{"formula": "Y6Ga3O2", "sg": "I4/mmm", "xc": "DFT-HSE06", "cell volume V [Å³]": 494.1, "number of formula units Z": 2}
{"formula": "AgAuGa2Te8", "sg": "No. 2", "xc": "PET-MAD-S 1.6 (machine-learned potential)", "cell volume V (12 atoms) [Å³]": 331.4, "volume per atom [Å³]": 27.61}